Simulation summary

crystal & symmetry & system & method & remark & result \\
\hline
melt-quenched amorphous Si-H-B-N (27 at.% H, 21 at.% B and 16 at.% N, balance Si, 2.413 g/cc) & - & - & r2SCAN+rVV10 & a learned potential made the glass & minimum thermal conductivity κ$_{min}$ at room temperature from the Cahill model 1.5 W m⁻¹ K⁻¹; κ$_{min}$ (Cahill-Pohl, high-T limit) 2.1 W m⁻¹ K⁻¹; longitudinal wave velocity 8.50 km s⁻¹; shear wave velocity 4.77 km s⁻¹ \\
Zn$_3$PdSc$_3$Ge$_2$ & P$\bar{6}$2m & - & r2SCAN meta-GGA & - & DOS(E$_F$) 0.34 per eV per atom \\
TaUNa$_2$O$_6$ & P4mm & - & HSE06 hybrid DFT & - & theoretical direct band gap 3.80 eV \\
Li4NpO5 & I4/m & (001) surface, ending in Li4NpO5 over Li4NpO5, from the bulk band edges & r2SCAN meta-GGA & - & surface ionization potential 4.5 eV \\